Formula, Space group, Functional, Remark, Magnetic moment [μB/formula unit]
FeAg8, I4/mmm, OFR2, another spin order may be lower, 2.95
C15 LaFe2, -, r2SCAN+rVV10, -, 4.10
LiNi2P3O10, "P21/m, #11", r2SCAN+U, -, 0.00
cesium indium manganese oxide (Cs2In2Mn2O7), "P-31m, #162", DFT (r2SCAN), another spin order may be lower, 8.00
MnGe4S2Se3, R3m, hybrid DFT (HSE06), not the ground state, 5.0
V2SiP, "Pmn21, #31", DFT (r2SCAN), -, 0.05
Mn5AgAs2, P4/nmm, r2SCAN+rVV10, -, 3.24
Li4P2S6, "P-31m, #162", HSE06+D3, -, 0.00
potassium manganese vanadium oxide (KMnVO4), "R-3, #148", r2SCAN+U, -, 0.00
Bi4GeTe7, "P-3m1, #164", rev-vdW-DF2, -, 0.00
Nb12Ge3Sb, "Fm-3, #202", DFT (r2SCAN), -, 0.00
Ti-V-Ni-Al compound TiVNi2Al, "P42/mnm, #136", DFT (PBE), -, 0.00
strontium chromium molybdenum oxide (Sr4CrMoO8), "C2/m, #12", r2SCAN+U, -, 0.00
2H-BaNiO3, "P63/mmc, #194", r2SCAN+U+rVV10, -, 0.00
BaSrCaFeSe6, "P42/mmc, #131", DFT (r2SCAN), another spin order may be lower, 3.21
triclinic WO3, "P-1, #2", r2SCANh, -, 0.00
molybdenum cobalt arsenide (Mo2CoAs3), "P63/mmc, #194", DFT (r2SCAN), the magnetic order is undecided, 0.00
beta-NaFeO2, -, r2SCAN+U, -, 0.00
Zr-Mn compound ZrMn3, "P1, #1", DFT (r2SCAN), -, 0.00
NaMgScTeSe2, "R3m, #160", DFT (r2SCAN), -, 0.00
LuSeBr, "Pmmn, #59", r2SCAN+D4, -, 0.00
LuZrCN, P4/mmm, DFT (r2SCAN), -, 0.00
double perovskite CaMnTi2O6, "P42mc, #105", r2SCAN+U, -, 0.00
MgSc6SiO12, "R-3, #148", DFT (r2SCAN), -, 0.00